Calculated properties

Calculations on Ni₈Ge₂Sb in C2/m with r²SCAN yield an average Bader volume per Ni atom of 11.2 Å^3, an average Bader volume per Ge atom of 12.7 Å^3 and an average Bader volume per Sb atom of 16.9 Å^3.
With HISS, we obtain for Sn₃TaC in Pm-3m a wavenumber of the lowest-lying optical phonon at the Brillouin zone centre (negative if imaginary) of -65.53 cm⁻¹.